Computed values

| crystal | theory | result |
|---|---|---|
| SiO2(110) [I-42d] deposited on SrNiF6(10-10) | r2SCAN+rVV10 | d_min (film–substrate) 1.64 angstrom |
| DyH2(111) deposited on cubic ZrO2(111) | r2SCAN+rVV10 | d_min (film–substrate) 2.20 angstrom; interfacial dipole shift -0.537 eV |
| Ga(111) deposited on B6As(01-12) | r2SCAN+rVV10 | d_min (film–substrate) 2.08 angstrom; interfacial dipole shift -0.436 eV |
| Cmcm Pd3Te2(010) on I-42d ZnGeAs2(110) | r2SCAN+rVV10 | d_min (film–substrate) 2.42 angstrom; interfacial dipole shift -0.16 eV |
| Ni3Sn4(100) deposited on YPt2(100) | r2SCAN+rVV10 | d_min (film–substrate) 2.47 angstrom |
| P-6m2 MoP(0001) on P63mc AlN(0001)A, fit 3 | r2SCAN+rVV10 | d_min (film–substrate) 2.26 angstrom |
| Mo5Si3(100) deposited on PbS(100) | r2SCAN+rVV10 | d_min (film–substrate) 2.35 angstrom |
| Im-3m Fe(100) on Pnma LaYO3(100) | r2SCAN+rVV10 | d_min (film–substrate) 1.93 angstrom; interfacial dipole shift 1.44 eV |
| CoAl(100) deposited on PdS2(001) | r2SCAN+rVV10 | d_min (film–substrate) 2.13 angstrom; interfacial dipole shift -0.300 eV |
| MoP(0001) deposited on ZnSe(110) | r2SCAN+rVV10 | d_min (film–substrate) 2.53 angstrom; interfacial dipole shift -0.10 eV |
| ZnCN2(100) deposited on tetragonal GeO2(101) | r2SCAN+rVV10 | d_min (film–substrate) 1.94 angstrom; interfacial dipole shift -2.18 eV |
| ZrIr3(111) deposited on Te2O5(001) | r2SCAN+rVV10 | d_min (film–substrate) 2.04 angstrom; interfacial dipole shift -0.72 eV |
| CuAl2(110) deposited on K2Te(111) | r2SCAN+rVV10 | d_min (film–substrate) 2.87 angstrom; interfacial dipole shift 2.10 eV |
| BaNb7O9(001) deposited on SrAgP(10-10) | r2SCAN+rVV10 | d_min (film–substrate) 2.18 angstrom; interfacial dipole shift -1.53 eV |
| hexagonal Co(10-10) deposited on In4Sn3O12(001) | r2SCAN+rVV10 | d_min (film–substrate) 1.81 angstrom; interfacial dipole shift -0.360 eV |
| Fm-3m PtIn2(111) on P63/mmc GaSe(0001) | r2SCAN+rVV10 | d_min (film–substrate) 3.12 angstrom; interfacial dipole shift 0.0640 eV |
| Ag(100) deposited on TlInTe2(100) | r2SCAN+rVV10 | d_min (film–substrate) 2.79 angstrom; interfacial dipole shift -0.369 eV |
| CaAg(001) deposited on KZnF3(110) | r2SCAN+rVV10 | d_min (film–substrate) 2.14 angstrom; interfacial dipole shift -1.00 eV |
| NiGe(101) deposited on Mg2Si(111) | r2SCAN+rVV10 | d_min (film–substrate) 2.38 angstrom; interfacial dipole shift 1.88 eV |
| PdCoO2(01-12) deposited on InN(11-20) | r2SCAN+rVV10 | d_min (film–substrate) 1.98 angstrom; interfacial dipole shift 0.424 eV |
| HoAs(100) deposited on ScF3(100) | r2SCAN+rVV10 | d_min (film–substrate) 2.24 angstrom; interfacial dipole shift 0.07 eV |
| Au(100) deposited on SiB3(100), lattice match 4 | r2SCAN+rVV10 | d_min (film–substrate) 2.17 angstrom; interfacial dipole shift 0.116 eV |
| trigonal GeO2(10-11) deposited on GaF3(10-14) | r2SCAN+rVV10 | d_min (film–substrate) 1.73 angstrom; interfacial dipole shift -1.68 eV |
| TiC(100) deposited on cubic CdS(110) | r2SCAN+rVV10 | d_min (film–substrate) 2.41 angstrom; interfacial dipole shift -0.869 eV |
| F-43m SiC(100) on Pnnm FeAs2(101) | r2SCAN+rVV10 | d_min (film–substrate) 2.11 angstrom |
| Er(10-10) deposited on SiO2(001) [P41212] | r2SCAN+rVV10 | d_min (film–substrate) 2.16 angstrom; interfacial dipole shift -2.35 eV |
| Nb4O5(100) deposited on AgAlS2(110) | r2SCAN+rVV10 | d_min (film–substrate) 1.78 angstrom; interfacial dipole shift -0.86 eV |
| Nb3Pt(100) deposited on TlF3(101) | r2SCAN+rVV10 | d_min (film–substrate) 1.92 angstrom; interfacial dipole shift -2.92 eV |
| cubic TaN(100) deposited on NbAs(001) | r2SCAN+rVV10 | d_min (film–substrate) 2.23 angstrom |
| I4/mmm VNi3(112) on I41/amd TbPO4(110) | r2SCAN+rVV10 | d_min (film–substrate) 2.03 angstrom; interfacial dipole shift 0.97 eV |
| AlNbO4(001) deposited on cubic C(110) | r2SCAN+rVV10 | d_min (film–substrate) 1.44 angstrom |
| ZrGe2(010) deposited on LiBr(100) | r2SCAN+rVV10 | d_min (film–substrate) 2.77 angstrom; interfacial dipole shift 0.407 eV |